Q: What does r2SCAN meta-GGA give for a dilute Cu dopant in ScTi4N4 [C2/m, No. 12]?
A: The E_sol(Cu) is 2.73 eV, the solution energy of Cu referenced to its chemical potential at saturation is 2.81 eV, the volume change per Cu solute atom is 0.8 Å^3 and the enthalpy of solution at saturation relative to that from the pure element is 0.07 eV.